Simulation summary

crystal; space group; case; functional; remark; result
C13H11ClCuN3; Cmc21; S on Cl's site; r2SCAN+rVV10 with HSE06 band edges; further charges may be stable; "unpaired electrons (charge 0) 1; unpaired electrons (charge -1) 0.00"
rhombohedral SrCaNF; R3m; N-site vacancy (V_N); r2SCAN with HSE06 band edges; further charges may be stable; "unpaired electrons (charge +3) 0.00; unpaired electrons (charge +2) 1; unpaired electrons (charge +1) 0.00"